Calculated properties

- MgIrAs2Se6 (P-31m, No. 162): r2SCAN+rVV10 unit-cell volume (Z = 1) 228.9 Å³
- FePdNi6 (P4/mmm): PET-OMat-S (machine-learned potential) volume of the unit cell 92.02 Å³, number of formula units Z 1
- Pa2CoC2 (I4/mmm, No. 139): r2SCAN meta-GGA volume of the unit cell (Z = 2) 154.3 Å³, volume per atom 15.43 Å³
- Pt4Rh2NiAl7 (C2/m): HSE06 hybrid DFT volume of the unit cell 383.9 Å³, number of formula units Z 2, volume per atom 13.71 Å³